First-principles data

r²SCAN gives tetragonal Ni2Y2B2CN [No. 99] an energy above the hull (EAH) of 3 meV/atom, a cohesive energy of 6.20 eV/atom, a total DOS at the Fermi energy of 0.39 per eV per atom, an unrenormalised electronic heat capacity coefficient of 7.36 mJ/(mol K²) and a crystallographic density Dx of 6.09 g/cm³. r²SCAN gives tetragonal RhYSi3 [No. 107] an energy above the hull (EAH) of 14 meV/atom, a cohesive energy of 5.52 eV/atom, a total DOS at the Fermi energy of 0.29 per eV per atom, an unrenormalised electronic heat capacity coefficient of 3.40 mJ/(mol K²) and a crystallographic density Dx of 5.44 g/cm³. r2SCAN+rVV10 gives Y6Bi5Se [C2/m] an energy above the hull (EAH) of 5 meV/atom, a cohesive energy of 4.74 eV/atom, a total DOS at the Fermi energy of 0.20 per eV per atom, an unrenormalised electronic heat capacity coefficient of 5.8 mJ/(mol K²), a crystallographic density Dx of 7.67 g/cm³ and an E_form (SOC) of -1.268 eV/atom. r2SCAN+rVV10 gives rhombohedral RhBa2Ge [No. 160] an energy above the hull (EAH) of 51 meV/atom, a cohesive energy of 4.13 eV/atom, a total DOS at the Fermi energy of 1.00 per eV per atom, an unrenormalised electronic heat capacity coefficient of 9.40 mJ/(mol K²) and a crystallographic density Dx of 5.17 g/cm³. r²SCAN gives Y2MgRu2 [Immm] an energy above the hull (EAH) of 20 meV/atom, a cohesive energy of 4.77 eV/atom, a total DOS at the Fermi energy of 0.69 per eV per atom, an unrenormalised electronic heat capacity coefficient of 8.10 mJ/(mol K²) and a crystallographic density Dx of 6.36 g/cm³. r²SCAN predicts that tetragonal In3Pt4Y2Ge [No. 115] has an energy above the hull (EAH) of 203 meV/atom, a cohesive energy of 4.98 eV/atom, a total DOS at the Fermi energy of 0.30 per eV per atom, an unrenormalised electronic heat capacity coefficient of 7.0 mJ/(mol K²), a crystallographic density Dx of 11.03 g/cm³ and an E_form (SOC) of -0.760 eV/atom. r²SCAN gives orthorhombic ordered SrMg0.5Zn2.5 [No. 63] an energy above the hull (EAH) of 73 meV/atom, a cohesive energy of 1.74 eV/atom, a total DOS at the Fermi energy of 0.58 per eV per atom, an unrenormalised electronic heat capacity coefficient of 5.52 mJ/(mol K²) and a crystallographic density Dx of 4.75 g/cm³. r²SCAN predicts that tetragonal SnIn2Sr5 [No. 140] has an energy above the hull (EAH) of 37 meV/atom, a cohesive energy of 2.68 eV/atom, a total DOS at the Fermi energy of 0.65 per eV per atom, an unrenormalised electronic heat capacity coefficient of 12.24 mJ/(mol K²), a crystallographic density Dx of 4.21 g/cm³ and an E_form (SOC) of -0.552 eV/atom. r²SCAN predicts that rhombohedral Ti3InMg2S8 [No. 166] has an energy above the hull (EAH) of 70 meV/atom, a cohesive energy of 4.54 eV/atom, a total DOS at the Fermi energy of 0.13 per eV per atom, an unrenormalised electronic heat capacity coefficient of 4.2 mJ/(mol K²) and a crystallographic density Dx of 3.24 g/cm³. r²SCAN predicts that Sr2Rh2Cd [Immm] has an energy above the hull (EAH) of 0.0 meV/atom, a cohesive energy of 3.44 eV/atom, a total DOS at the Fermi energy of 0.56 per eV per atom, an unrenormalised electronic heat capacity coefficient of 6.60 mJ/(mol K²) and a crystallographic density Dx of 6.82 g/cm³. r²SCAN gives orthorhombic CuTaSi [No. 62] an energy above the hull (EAH) of 15 meV/atom, a cohesive energy of 5.93 eV/atom, a total DOS at the Fermi energy of 0.09 per eV per atom, an unrenormalised electronic heat capacity coefficient of 0.66 mJ/(mol K²), a crystallographic density Dx of 10.96 g/cm³ and an E_form (SOC) of -0.421 eV/atom. r²SCAN gives hexagonal cobalt monosulfide (CoS) [No. 176] an energy above the hull (EAH) of 129 meV/atom, a cohesive energy of 4.22 eV/atom, a total DOS at the Fermi energy of 0.36 per eV per atom, an unrenormalised electronic heat capacity coefficient of 1.68 mJ/(mol K²) and a crystallographic density Dx of 4.06 g/cm³. Experimentally, CoS (P63/mmc) has a cohesive energy of 4.1 eV per atom and a density of 5.95 g/cm³. r²SCAN predicts that hexagonal In6Sr3Ba2 [No. 187] has an energy above the hull (EAH) of 65 meV/atom, a cohesive energy of 2.69 eV/atom, a total DOS at the Fermi energy of 0.52 per eV per atom, an unrenormalised electronic heat capacity coefficient of 13.4 mJ/(mol K²) and a crystallographic density Dx of 5.34 g/cm³. r²SCAN gives hexagonal PdMg3 [No. 194] an energy above the hull (EAH) of 26 meV/atom, a cohesive energy of 2.70 eV/atom, a total DOS at the Fermi energy of 0.46 per eV per atom, an unrenormalised electronic heat capacity coefficient of 4.32 mJ/(mol K²) and a crystallographic density Dx of 3.84 g/cm³. r2SCAN+rVV10 gives MnPtTe4 [C2/m] an energy above the hull (EAH) of 25 meV/atom, a cohesive energy of 3.66 eV/atom, a total DOS at the Fermi energy of 0.32 per eV per atom, an unrenormalised electronic heat capacity coefficient of 4.44 mJ/(mol K²), a crystallographic density Dx of 8.18 g/cm³ and an E_form (SOC) of -0.381 eV/atom. r²SCAN gives monoclinic ZnPt3Rh4 [No. 12] an energy above the hull (EAH) of 59 meV/atom, a cohesive energy of 5.16 eV/atom, a total DOS at the Fermi energy of 1.28 per eV per atom, an unrenormalised electronic heat capacity coefficient of 24.08 mJ/(mol K²), a crystallographic density Dx of 15.46 g/cm³ and an E_form (SOC) of -0.131 eV/atom. r²SCAN gives tetragonal Al2Pd3Mn [No. 123] an energy above the hull (EAH) of 18 meV/atom, a cohesive energy of 4.57 eV/atom, a total DOS at the Fermi energy of 0.34 per eV per atom, an unrenormalised electronic heat capacity coefficient of 4.80 mJ/(mol K²) and a crystallographic density Dx of 8.18 g/cm³. r²SCAN predicts that tetragonal Ga4Ru5Cr [No. 123] has an energy above the hull (EAH) of 23 meV/atom, a cohesive energy of 4.90 eV/atom, a total DOS at the Fermi energy of 0.67 per eV per atom, an unrenormalised electronic heat capacity coefficient of 15.9 mJ/(mol K²) and a crystallographic density Dx of 10.37 g/cm³. r2SCAN+rVV10 predicts that rhombohedral Ta4TiS10 [No. 160] has an energy above the hull (EAH) of 36 meV/atom, a cohesive energy of 5.84 eV/atom, a total DOS at the Fermi energy of 0.55 per eV per atom, an unrenormalised electronic heat capacity coefficient of 19.5 mJ/(mol K²), a crystallographic density Dx of 6.17 g/cm³ and an E_form (SOC) of -1.233 eV/atom. Measurements on Ti0.2Ta0.8S2 (alloy) find a Sommerfeld coefficient of 0.999 mJ/(mol K²) (linear fit, low-temperature points deviate upward, low-temperature heat capacity). r²SCAN gives monoclinic Zn3Rh2La2 [No. 12] an energy above the hull (EAH) of 26 meV/atom, a cohesive energy of 3.94 eV/atom, a total DOS at the Fermi energy of 0.47 per eV per atom, an unrenormalised electronic heat capacity coefficient of 7.77 mJ/(mol K²) and a crystallographic density Dx of 8.01 g/cm³. r²SCAN predicts that tetragonal Al4Y3La [No. 123] has an energy above the hull (EAH) of 63 meV/atom, a cohesive energy of 4.25 eV/atom, a total DOS at the Fermi energy of 0.33 per eV per atom, an unrenormalised electronic heat capacity coefficient of 6.16 mJ/(mol K²) and a crystallographic density Dx of 4.36 g/cm³. r²SCAN gives rhombohedral Zr4ScS8 [No. 166] an energy above the hull (EAH) of 6 meV/atom, a cohesive energy of 5.79 eV/atom, a total DOS at the Fermi energy of 0.34 per eV per atom, an unrenormalised electronic heat capacity coefficient of 10.3 mJ/(mol K²) and a crystallographic density Dx of 3.99 g/cm³. r²SCAN predicts that orthorhombic FeWNb14 [No. 65] has an energy above the hull (EAH) of 31 meV/atom, a cohesive energy of 6.40 eV/atom, a total DOS at the Fermi energy of 1.12 per eV per atom, an unrenormalised electronic heat capacity coefficient of 42.2 mJ/(mol K²), a crystallographic density Dx of 9.15 g/cm³ and an E_form (SOC) of 0.022 eV/atom. r²SCAN gives HfTa4W [C2/m] an energy above the hull (EAH) of 91 meV/atom, a cohesive energy of 7.65 eV/atom, a total DOS at the Fermi energy of 1.17 per eV per atom, an unrenormalised electronic heat capacity coefficient of 16.62 mJ/(mol K²), a crystallographic density Dx of 16.47 g/cm³ and an E_form (SOC) of 0.044 eV/atom. r²SCAN gives hexagonal GaZn2Ag3Mg3 [No. 189] an energy above the hull (EAH) of 76 meV/atom, a cohesive energy of 2.26 eV/atom, a total DOS at the Fermi energy of 0.27 per eV per atom, an unrenormalised electronic heat capacity coefficient of 5.85 mJ/(mol K²) and a crystallographic density Dx of 6.45 g/cm³. r²SCAN gives monoclinic Zn3Ru2Y2 [No. 12] an energy above the hull (EAH) of 78 meV/atom, a cohesive energy of 3.92 eV/atom, a total DOS at the Fermi energy of 0.66 per eV per atom, an unrenormalised electronic heat capacity coefficient of 10.92 mJ/(mol K²) and a crystallographic density Dx of 7.29 g/cm³. r2SCAN+rVV10 gives orthorhombic Au5Sr2Sb3 [No. 72] an energy above the hull (EAH) of 62 meV/atom, a cohesive energy of 3.68 eV/atom, a total DOS at the Fermi energy of 0.33 per eV per atom, an unrenormalised electronic heat capacity coefficient of 7.8 mJ/(mol K²), a crystallographic density Dx of 10.42 g/cm³ and an E_form (SOC) of -0.548 eV/atom. r²SCAN gives tetragonal Pd9CrSb2 [No. 123] an energy above the hull (EAH) of 34 meV/atom, a cohesive energy of 4.09 eV/atom, a total DOS at the Fermi energy of 0.53 per eV per atom, an unrenormalised electronic heat capacity coefficient of 14.9 mJ/(mol K²), a crystallographic density Dx of 11 g/cm³ and an E_form (SOC) of -0.298 eV/atom. r²SCAN predicts that orthorhombic Ni6Ca3Sb4As2 [No. 71] has an energy above the hull (EAH) of 33 meV/atom, a cohesive energy of 3.93 eV/atom, a total DOS at the Fermi energy of 0.48 per eV per atom, an unrenormalised electronic heat capacity coefficient of 17.1 mJ/(mol K²), a crystallographic density Dx of 6.52 g/cm³ and an E_form (SOC) of -0.588 eV/atom. r2SCAN+rVV10 gives K2BaInAs2 [Pmc21] an energy above the hull (EAH) of 37 meV/atom, a cohesive energy of 2.92 eV/atom, a total DOS at the Fermi energy of 0.22 per eV per atom, an unrenormalised electronic heat capacity coefficient of 3.12 mJ/(mol K²) and a crystallographic density Dx of 4.15 g/cm³. r²SCAN predicts that Ba3HfIr2O9 [P63/mmc] has an energy above the hull (EAH) of 0.0 meV/atom, a cohesive energy of 5.94 eV/atom, a total DOS at the Fermi energy of 0.05 per eV per atom, an unrenormalised electronic heat capacity coefficient of 1.8 mJ/(mol K²), a crystallographic density Dx of 8.94 g/cm³ and an E_form (SOC) of -2.474 eV/atom. r2SCAN+rVV10 predicts that Bi5S7 [C2/m] has an energy above the hull (EAH) of 69 meV/atom, a cohesive energy of 3.23 eV/atom, a total DOS at the Fermi energy of 0.31 per eV per atom, an unrenormalised electronic heat capacity coefficient of 8.9 mJ/(mol K²), a crystallographic density Dx of 6.84 g/cm³ and an E_form (SOC) of -0.277 eV/atom.